HfVRh<sub>6</sub> (P4/mmm) | r²SCAN | main component V<sub>zz</sub> of the EFG tensor at Hf: 0.73 ×10²¹ V/m² | quadrupole asymmetry parameter for hafnium: 0.00 | Hf quadrupolar coupling magnitude: 59.5 MHz | highest ν<sub>NQR</sub>(Hf): 12.7 MHz | main component V<sub>zz</sub> of the EFG tensor at V: 0.45 ×10²¹ V/m² | quadrupole asymmetry parameter for vanadium: 0.00
NiIr2InB (P4/mmm) | r²SCAN | main component V<sub>zz</sub> of the EFG tensor at Ni: 3.77 ×10²¹ V/m² | quadrupole asymmetry parameter for nickel: 0.00 | Ni quadrupolar coupling magnitude: 14.8 MHz | highest ν<sub>NQR</sub>(Ni): 7.39 MHz | main component V<sub>zz</sub> of the EFG tensor at In: -5.18 ×10²¹ V/m² | quadrupole asymmetry parameter for indium: 0.00
lead bismuth tellurium oxide glass (Bi/(Pb+Bi+Te) = 0.3, Te/(Pb+Bi+Te) = 0.2) | r2SCAN+rVV10 (remark: a learned potential made the glass) | harmonic specific heat at 100 K: 0.140 J/(g K) | harmonic specific heat at 150 K: 0.177 J/(g K) | harmonic specific heat at 200 K: 0.203 J/(g K) | harmonic specific heat at 250 K: 0.221 J/(g K) | harmonic specific heat at 300 K: 0.234 J/(g K) | harmonic specific heat at 400 K: 0.249 J/(g K)
CaNbF<sub>7</sub> (P2<sub>1</sub>/m) | HSE | theoretical minimum direct energy gap: 6.85 eV | theoretical band gap with SOC: 6.77 eV
BaTiOF4 (Pbcm, no. 57), calculated at 300 K | r²SCAN | third-order anharmonic force in classically sampled thermal configurations as a percent of the harmonic force: 18 | percentage of the inverse lifetime of heat-carrying phonons due to four-phonon collisions: 13 | wave-like tunneling share of κ<sub>L</sub> in percent: 23
Ag<sub>2</sub>CdGeTe<sub>2</sub>Se<sub>2</sub> (C2), N<sub>Se</sub> center | r2SCAN+rVV10 with HSE06 band edges | unpaired electron count at charge 0: 1 | unpaired electron count at charge -1: 0.00
C<sub>19</sub>H<sub>16</sub>FeOS (P1) | r2SCAN+rVV10 | heat of formation: 0.0 eV per atom
Ba<sub>3</sub>Sr<sub>3</sub>As<sub>2</sub>PBr<sub>3</sub> (Cm), +3.6% isotropic strain within the (010) plane | r²SCAN | maximum distance from Ba to its first-shell neighbors: 3.638 Å | lattice strain perpendicular to the (010) planes: -2.081 %
TaCu (P-6m2) | vdW-DF | lowest Γ-point phonon frequency excluding acoustic modes (imaginary reported as negative): 95.99 cm-1
Ti<sub>3</sub>MoSn<sub>2</sub> (Cmmm) | r²SCAN | mean-field critical temperature: 103 K | magnon energy bandwidth: 170 meV | speed of the fastest magnons: 27 km/s
Ta<sub>5</sub>Mo<sub>4</sub>Au (P4/mmm) | r²SCAN | real permittivity ε′ at 633 nm: -2.7 | ε″(633 nm): 24
LaScCu2Ge2 (P-3m1) | r²SCAN | main component V<sub>zz</sub> of the EFG tensor at Ge: 1.90 ×10²¹ V/m² | quadrupole asymmetry parameter for germanium: 0.00 | Ge quadrupolar coupling magnitude: 8.99 MHz | highest ν<sub>NQR</sub>(Ge): 1.50 MHz
In<sub>2</sub>SeS<sub>2</sub> (P-3m1), V<sub>Se</sub> center, defect formation energy minimized over growth conditions | r2SCAN+rVV10 with HSE06 band edges (remark: further charges may be stable; By its imaginary polar vibration the perfect crystal would distort at 0 K, and these numbers are for the undistorted form) | ΔH<sub>f</sub> (E<sub>F</sub> = E<sub>VBM</sub> + E<sub>g</sub>/2): -1.02 eV
Hf<sub>2</sub>InB (P6<sub>3</sub>/mmc) | r²SCAN | density of electronic states at ε<sub>F</sub>: 0.48 per eV per atom
Zr<sub>5</sub>Si<sub>3</sub>O (P6<sub>3</sub>/mcm) | r²SCAN | magnetic moment: 0.0 μB per atom
Ni<sub>3</sub>AuAl<sub>2</sub> (P4/mmm) | r²SCAN | C<sub>11</sub>: 209 GPa | C<sub>12</sub>: 164 GPa | C<sub>13</sub>: 166 GPa | C<sub>33</sub>: 207 GPa | C<sub>44</sub>: 115 GPa | C<sub>66</sub>: 109 GPa
Au<sub>8</sub>AgSn<sub>2</sub> (C2/m), -1.5% [100] uniaxial strain | GGA-PBEsol | volume: 18 Å3/atom
H<sub>2</sub>NiC<sub>2</sub>N<sub>4</sub> (Pnnm), Bi<sub>Ni</sub> center, sublattice concentration 1/4 | GGA-PBEsol | net μ<sub>spin</sub> per cell: 5 Bohr magnetons | maximum atom-resolved spin moment: 1.368 Bohr magnetons
InGaZnO4 (P2/m), Mg on Zn's site next to W on In's site, an ordered alloy | HSE (remark: Mg_Zn–W_In(+3) may not be converged) | net spin magnetic moment m<sub>s</sub> at defect charge +3: 0 Bohr magnetons
MgZnSeS (P3m1), H<sub>i</sub> center, defect formation energy minimized over growth conditions | r2SCAN with HSE06 band edges | defect formation energy ΔH<sub>D</sub>,q (q = +1, E<sub>F</sub> = E<sub>V</sub>): -0.03 eV | defect formation energy ΔH<sub>D</sub>,q (q = -1, E<sub>F</sub> = E<sub>V</sub>): 3.81 eV
RbInNpCl<sub>6</sub> (P4<sub>2</sub>nm) | r2SCAN+U | Np magnetic moment: 2.89 Bohr magnetons
Y<sub>3</sub>GeSe<sub>2</sub> (P-3m1) | r²SCAN | mean ε2 over 800–2500 nm (interband only, no Drude term): 4.2
InTa<sub>3</sub>Se<sub>6</sub> (P6<sub>3</sub>/mcm) | r2SCAN+rVV10 | lightness (L*): 64 | a* (CIELAB colour): -2 | CIELAB b*: -2 | C*<sub>ab</sub>: 3
InB<sub>3</sub>P<sub>3</sub>As (Cm), -1% isotropic strain within the (001) plane | HSE (remark: doubtful) | theoretical energy band gap: 0.3 eV
HfGeS3 (Pnma) | r2SCAN+rVV10 | constant-volume specific heat (Cv, 298 K): 0.327 J/(g K)
FePt4Cu3 (P4/mmm) | r²SCAN | modulus of the Fe atomic spin moment with SO coupling: 3.47 Bohr magnetons | modulus of the Pt atomic spin moment with SO coupling: 0.18 Bohr magnetons | net μ<sub>spin</sub> (SOC): 4.17 μB per formula unit
Ta6NbIr (Cmmm) | r²SCAN | ρλ along the worst axis: 10.1 ×10⁻¹⁶ Ω m²
In<sub>2</sub>Ga<sub>3</sub>O<sub>6</sub>N (R3m), temperature: 300 | GGA-PBEsol | phonon contribution to the thermal conductivity along c at 300 K (Peierls–Boltzmann equation, GGA-PBEsol): 13.39 W m⁻¹ K⁻¹
Zn2C (Fm-3m) | r²SCAN | absorption edge at α = 10 μm⁻¹: 1.679 eV | reflectivity at 589 nm: 39.34 % | optical extinction coefficient at a wavelength of 589 nm: 1.002 | n(193 nm): 2.160 | optical extinction coefficient at a wavelength of 193 nm: 2.696
benitoite (BaTiSi<sub>3</sub>O<sub>9</sub>) | BLYP | cell length a: 6.768 Å | c lattice constant: 9.938 Å; vs observed: a = 6.64, c = 9.795 Å (benitoite)
ScCoRh2Ga4 (R-3m) | r²SCAN (remark: metallic, and in good metals electrons carry most of the heat) | ratio of bulk modulus to shear modulus: 2.54 | longitudinal sound velocity: 4.81 km/s | transverse acoustic velocity: 2.45 km/s | mean sound velocity v<sub>m</sub>: 2.74 km/s | θ<sub>Debye</sub>: 332 K | glass limit of κ<sub>lat</sub>: 0.89 W m⁻¹ K⁻¹
Co<sub>2</sub>CuAl (Fmmm) | PBEsol+DMFT | maximum long-time d-shell magnetic moment in the paramagnetic phase: 0.809 Bohr magnetons | largest unscreened (instantaneous) d-shell local moment: 1.537 Bohr magnetons | quasiparticle mass renormalisation: 2.518